First-principles data

At the DFT (r2SCAN) level, tetragonal WMn₂Pt₉ [P4/mmm, tetragonal] shows a Vzz at the W nucleus of 2.55 ×10²¹ V/m², an asymmetry parameter of the electric field gradient at W of 0.00, a Vzz at the Mn nucleus of 0.57 ×10²¹ V/m², an asymmetry parameter of the electric field gradient at Mn of 0.00, an absolute value of the nuclear quadrupole coupling constant of manganese of 4.55 MHz and a highest NQR transition frequency for Mn of 1.36 MHz. At the r2SCAN+rVV10 level, triclinic GaHI₄ [P1̄, triclinic] shows a Vzz at the Ga nucleus of -5.54 ×10²¹ V/m², an asymmetry parameter of the electric field gradient at Ga of 0.83, an absolute value of the nuclear quadrupole coupling constant of gallium of 22.9 MHz, a highest NQR transition frequency for Ga of 12.7 MHz, a Vzz at the H nucleus of 0.46 ×10²¹ V/m² and an asymmetry parameter of the electric field gradient at H of 0.06. According to DFT (r2SCAN), Gd3BiSn4O14 [R-3m] has a Vzz at the Gd nucleus of -19.5 ×10²¹ V/m², an asymmetry parameter of the electric field gradient at Gd of 0.09, an absolute value of the nuclear quadrupole coupling constant of gadolinium of 599 MHz, a highest NQR transition frequency for Gd of 300 MHz, a Vzz at the Bi nucleus of -20.8 ×10²¹ V/m² and an asymmetry parameter of the electric field gradient at Bi of 0.00. According to DFT (r2SCAN), tetragonal BaCu₉Sn₄ [I4/mcm, tetragonal] has a Vzz at the Ba nucleus of -2.57 ×10²¹ V/m², an asymmetry parameter of the electric field gradient at Ba of 0.00, an absolute value of the nuclear quadrupole coupling constant of barium of 14.7 MHz, a highest NQR transition frequency for Ba of 7.33 MHz, a Vzz at the Sn nucleus of 11.0 ×10²¹ V/m² and an asymmetry parameter of the electric field gradient at Sn of 0.48. According to r2SCAN+rVV10, orthorhombic Ra₂MnAs₂ [Ibam, orthorhombic] has a Vzz at the As nucleus of -1.01 ×10²¹ V/m², an asymmetry parameter of the electric field gradient at As of 0.87, an absolute value of the nuclear quadrupole coupling constant of arsenic of 7.62 MHz and a highest NQR transition frequency for As of 4.26 MHz. At the DFT (r2SCAN) level, tetragonal Mo₂MnSnN [P4/mmm, tetragonal] shows a Vzz at the Mo nucleus of -11.5 ×10²¹ V/m², an asymmetry parameter of the electric field gradient at Mo of 1, an absolute value of the nuclear quadrupole coupling constant of molybdenum of 6.14 MHz, a highest NQR transition frequency for Mo of 1.63 MHz, a Vzz at the Mn nucleus of -6.42 ×10²¹ V/m² and an asymmetry parameter of the electric field gradient at Mn of 0.00. At the r2SCAN+rVV10 level, Rb3VS3 [P21/c] shows a Vzz at the V nucleus of -2.75 ×10²¹ V/m², an asymmetry parameter of the electric field gradient at V of 0.46, an absolute value of the nuclear quadrupole coupling constant of vanadium of 3.46 MHz and a highest NQR transition frequency for V of 0.726 MHz. According to DFT (r2SCAN), orthorhombic FeIr₂ [Cmcm, orthorhombic] has a Vzz at the Fe nucleus of 1.04 ×10²¹ V/m². At the DFT (r2SCAN) level, orthorhombic CaPd₃In₅ [Cmcm, orthorhombic] shows a Vzz at the Ca nucleus of -0.93 ×10²¹ V/m², an asymmetry parameter of the electric field gradient at Ca of 0.41, an absolute value of the nuclear quadrupole coupling constant of calcium of 0.914 MHz and a highest NQR transition frequency for Ca of 0.192 MHz. At the DFT (r2SCAN) level, trigonal LaMgPd₂Ge₂ [P3̄m1, trigonal] shows a Vzz at the Ge nucleus of 3.17 ×10²¹ V/m², an asymmetry parameter of the electric field gradient at Ge of 0.00, an absolute value of the nuclear quadrupole coupling constant of germanium of 15.0 MHz and a highest NQR transition frequency for Ge of 2.51 MHz. According to DFT (r2SCAN), tetragonal WPd₆Al [P4/mmm, tetragonal] has a Vzz at the W nucleus of 3.56 ×10²¹ V/m², an asymmetry parameter of the electric field gradient at W of 0.00 and a Vzz at the Al nucleus of 0.01 ×10²¹ V/m². According to r2SCAN+U+rVV10, triclinic NaCu₂RuCl₈ [P1̄, triclinic] has a Vzz at the Na nucleus of 0.60 ×10²¹ V/m², an asymmetry parameter of the electric field gradient at Na of 0.33, an absolute value of the nuclear quadrupole coupling constant of sodium of 1.51 MHz, a highest NQR transition frequency for Na of 0.771 MHz, a Vzz at the Cu nucleus of -6.64 ×10²¹ V/m² and an asymmetry parameter of the electric field gradient at Cu of 0.43. At the r2SCAN+U level, K2Ni2TeO6 [C2/m] shows a Vzz at the K nucleus of -5.28 ×10²¹ V/m², an asymmetry parameter of the electric field gradient at K of 0.36, an absolute value of the nuclear quadrupole coupling constant of potassium of 7.70 MHz, a highest NQR transition frequency for K of 3.93 MHz, a Vzz at the Ni nucleus of 0.92 ×10²¹ V/m² and an asymmetry parameter of the electric field gradient at Ni of 0.30. According to r2SCAN+rVV10, monoclinic Tl₂SrPaBr₈ [P2/m, monoclinic] has a Vzz at the Tl nucleus of 16.3 ×10²¹ V/m², an asymmetry parameter of the electric field gradient at Tl of 0.04, a Vzz at the Sr nucleus of -6.19 ×10²¹ V/m², an asymmetry parameter of the electric field gradient at Sr of 0.73, an absolute value of the nuclear quadrupole coupling constant of strontium of 45.6 MHz and a highest NQR transition frequency for Sr of 7.26 MHz. At the DFT (r2SCAN) level, hexagonal LaAgAs [P6₃/mmc, hexagonal] shows a Vzz at the As nucleus of -8.43 ×10²¹ V/m², an asymmetry parameter of the electric field gradient at As of 0.00, an absolute value of the nuclear quadrupole coupling constant of arsenic of 63.4 MHz and a highest NQR transition frequency for As of 31.7 MHz. At the DFT (r2SCAN) level, Sr2Pt2Ga [C2/c] shows a Vzz at the Sr nucleus of 7.70 ×10²¹ V/m², an asymmetry parameter of the electric field gradient at Sr of 0.90, an absolute value of the nuclear quadrupole coupling constant of strontium of 56.8 MHz, a highest NQR transition frequency for Sr of 8.81 MHz, a Vzz at the Ga nucleus of -4.11 ×10²¹ V/m² and an asymmetry parameter of the electric field gradient at Ga of 0.26. According to DFT (r2SCAN), monoclinic NiPt₈Cu₂ [C2/m, monoclinic] has a Vzz at the Ni nucleus of 3.47 ×10²¹ V/m², an asymmetry parameter of the electric field gradient at Ni of 0.79, an absolute value of the nuclear quadrupole coupling constant of nickel of 13.6 MHz, a highest NQR transition frequency for Ni of 7.46 MHz, a Vzz at the Cu nucleus of 0.89 ×10²¹ V/m² and an asymmetry parameter of the electric field gradient at Cu of 0.87. According to DFT (r2SCAN), orthorhombic Y₃RhIr₂ZnIn₂ [Amm2, orthorhombic] has a Vzz at the Rh nucleus of 4.43 ×10²¹ V/m², an asymmetry parameter of the electric field gradient at Rh of 0.71, a Vzz at the Zn nucleus of -1.20 ×10²¹ V/m², an asymmetry parameter of the electric field gradient at Zn of 0.33, an absolute value of the nuclear quadrupole coupling constant of zinc of 3.54 MHz and a highest NQR transition frequency for Zn of 1.04 MHz. According to DFT (r2SCAN), tetragonal Y₄PdAl₃ [P4/mmm, tetragonal] has a Vzz at the Pd nucleus of -3.52 ×10²¹ V/m², an asymmetry parameter of the electric field gradient at Pd of 0.00, an absolute value of the nuclear quadrupole coupling constant of palladium of 56.2 MHz and a highest NQR transition frequency for Pd of 16.9 MHz. At the DFT (r2SCAN) level, orthorhombic SrZnAl [Cmce, orthorhombic] shows a Vzz at the Sr nucleus of -1.23 ×10²¹ V/m², an asymmetry parameter of the electric field gradient at Sr of 0.86, an absolute value of the nuclear quadrupole coupling constant of strontium of 9.08 MHz, a highest NQR transition frequency for Sr of 1.42 MHz, a Vzz at the Zn nucleus of 9.00 ×10²¹ V/m² and an asymmetry parameter of the electric field gradient at Zn of 0.10. According to DFT (r2SCAN), monoclinic NaPb₂IO₆ [P2₁/c, monoclinic] has a Vzz at the I nucleus of -1.55 ×10²¹ V/m², an asymmetry parameter of the electric field gradient at I of 0.46, an absolute value of the nuclear quadrupole coupling constant of iodine of 25.8 MHz and a highest NQR transition frequency for I of 7.47 MHz. At the DFT (r2SCAN) level, monoclinic silver hexafluorogermanate (Ag₂GeF₆) [P2₁/c, monoclinic] shows a Vzz at the Ag nucleus of 3.02 ×10²¹ V/m², an asymmetry parameter of the electric field gradient at Ag of 0.92, a Vzz at the Ge nucleus of 1.41 ×10²¹ V/m², an asymmetry parameter of the electric field gradient at Ge of 0.22, an absolute value of the nuclear quadrupole coupling constant of germanium of 6.67 MHz and a highest NQR transition frequency for Ge of 1.11 MHz. According to DFT (r2SCAN), tetragonal lanthanum orthoantimonate (LaSbO₄) [I4₁/a, tetragonal] has a Vzz at the La nucleus of -2.58 ×10²¹ V/m², an asymmetry parameter of the electric field gradient at La of 0.00, an absolute value of the nuclear quadrupole coupling constant of lanthanum of 12.9 MHz, a highest NQR transition frequency for La of 2.75 MHz, a Vzz at the Sb nucleus of 7.03 ×10²¹ V/m² and an asymmetry parameter of the electric field gradient at Sb of 0.00. According to r2SCAN+rVV10, orthorhombic Tl₂InSnBr₅ [Cmc2₁, orthorhombic] has a Vzz at the In nucleus of -4.82 ×10²¹ V/m², an asymmetry parameter of the electric field gradient at In of 0.88, an absolute value of the nuclear quadrupole coupling constant of indium of 89.9 MHz, a highest NQR transition frequency for In of 14.0 MHz, a Vzz at the Sn nucleus of -2.15 ×10²¹ V/m² and an asymmetry parameter of the electric field gradient at Sn of 0.25.